DFT results

When rhombohedral Sr6ScGa(BO3)6 in R-3, No. 148 is calculated with DFT (r2SCAN), the isochoric heat capacity (50 K) is 83 J/(mol K), the isochoric heat capacity (100 K) is 243 J/(mol K), the isochoric heat capacity (200 K) is 432 J/(mol K), the isochoric heat capacity (298 K) is 538 J/(mol K), the isochoric heat capacity (600 K) is 691 J/(mol K) and the isochoric heat capacity (1000 K) is 752 J/(mol K).
We ran DFT (r2SCAN) on Mg3PtO2(BO3)2 in C2/m and found that its isochoric heat capacity (50 K) is 15 J/(mol K), its isochoric heat capacity (100 K) is 64 J/(mol K), its isochoric heat capacity (200 K) is 164 J/(mol K), its isochoric heat capacity (298 K) is 224 J/(mol K), its isochoric heat capacity (600 K) is 301 J/(mol K) and its isochoric heat capacity (1000 K) is 329 J/(mol K).
When Ba3Sb2O in Pbam is calculated with r2SCAN+rVV10, the isochoric heat capacity (50 K) is 78.0 J/(mol K), the isochoric heat capacity (100 K) is 116.4 J/(mol K), the isochoric heat capacity (200 K) is 138.6 J/(mol K), the isochoric heat capacity (298 K) is 144.0 J/(mol K), the isochoric heat capacity (600 K) is 148.2 J/(mol K) and the isochoric heat capacity (1000 K) is 149.4 J/(mol K).
We ran r2SCAN+rVV10 on tetragonal CuGa2AsTe2 in I-4m2, No. 119 and found that its isochoric heat capacity (50 K) is 52.8 J/(mol K), its isochoric heat capacity (100 K) is 101.4 J/(mol K), its isochoric heat capacity (200 K) is 133.8 J/(mol K), its isochoric heat capacity (298 K) is 142.2 J/(mol K), its isochoric heat capacity (600 K) is 147.6 J/(mol K) and its isochoric heat capacity (1000 K) is 148.8 J/(mol K).
When tetragonal LiMnSb in P4/nmm, No. 129 is calculated with DFT (r2SCAN), the isochoric heat capacity (50 K) is 21.3 J/(mol K), the isochoric heat capacity (100 K) is 45.0 J/(mol K), the isochoric heat capacity (200 K) is 64.2 J/(mol K), the isochoric heat capacity (298 K) is 69.6 J/(mol K), the isochoric heat capacity (600 K) is 73.5 J/(mol K) and the isochoric heat capacity (1000 K) is 74.4 J/(mol K).
When rhombohedral LaWN3 in R3c, No. 161 is calculated with DFT (r2SCAN), the isochoric heat capacity (50 K) is 20.5 J/(mol K), the isochoric heat capacity (100 K) is 46.5 J/(mol K), the isochoric heat capacity (200 K) is 78.5 J/(mol K), the isochoric heat capacity (298 K) is 95.5 J/(mol K), the isochoric heat capacity (600 K) is 115.0 J/(mol K) and the isochoric heat capacity (1000 K) is 121.0 J/(mol K).
We ran r2SCAN+U on triclinic FeTiF6 in P-1, No. 2 and found that its isochoric heat capacity (50 K) is 35.2 J/(mol K), its isochoric heat capacity (100 K) is 84.0 J/(mol K), its isochoric heat capacity (200 K) is 140.0 J/(mol K), its isochoric heat capacity (298 K) is 165.6 J/(mol K), its isochoric heat capacity (600 K) is 189.6 J/(mol K) and its isochoric heat capacity (1000 K) is 196.0 J/(mol K).
We ran DFT (r2SCAN) on monoclinic Ca3N2 in C2/m, No. 12 and found that its isochoric heat capacity (50 K) is 17.0 J/(mol K), its isochoric heat capacity (100 K) is 50.5 J/(mol K), its isochoric heat capacity (200 K) is 91.5 J/(mol K), its isochoric heat capacity (298 K) is 107.0 J/(mol K), its isochoric heat capacity (600 K) is 120.0 J/(mol K) and its isochoric heat capacity (1000 K) is 123.0 J/(mol K). Experimentally, Ca3N2 (Ia-3) has a heat capacity of 26.89 cal/(mol K) (293 K).
When tetragonal ScV2Ga4 in I4/mmm, No. 139 is calculated with DFT (r2SCAN), the isochoric heat capacity (50 K) is 36.4 J/(mol K), the isochoric heat capacity (100 K) is 99.4 J/(mol K), the isochoric heat capacity (200 K) is 148.4 J/(mol K), the isochoric heat capacity (298 K) is 162.4 J/(mol K), the isochoric heat capacity (600 K) is 171.5 J/(mol K) and the isochoric heat capacity (1000 K) is 173.6 J/(mol K).
We ran DFT (r2SCAN) on monoclinic Zn2Sn3O8 in C2/m, No. 12 and found that its isochoric heat capacity (50 K) is 38 J/(mol K), its isochoric heat capacity (100 K) is 98 J/(mol K), its isochoric heat capacity (200 K) is 192 J/(mol K), its isochoric heat capacity (298 K) is 247 J/(mol K), its isochoric heat capacity (600 K) is 300 J/(mol K) and its isochoric heat capacity (1000 K) is 316 J/(mol K).
We ran r2SCAN+rVV10 on orthorhombic CsFe2Se3 in Cmcm, No. 63 and found that its isochoric heat capacity (50 K) is 62.4 J/(mol K), its isochoric heat capacity (100 K) is 102.6 J/(mol K), its isochoric heat capacity (200 K) is 133.2 J/(mol K), its isochoric heat capacity (298 K) is 141.6 J/(mol K), its isochoric heat capacity (600 K) is 147.6 J/(mol K) and its isochoric heat capacity (1000 K) is 148.8 J/(mol K).
We ran r2SCAN+rVV10 on tetragonal Ag2CuPTe4 in I-4, No. 82 and found that its isochoric heat capacity (50 K) is 96.0 J/(mol K), its isochoric heat capacity (100 K) is 149.6 J/(mol K), its isochoric heat capacity (200 K) is 182.4 J/(mol K), its isochoric heat capacity (298 K) is 191.2 J/(mol K), its isochoric heat capacity (600 K) is 197.6 J/(mol K) and its isochoric heat capacity (1000 K) is 198.4 J/(mol K).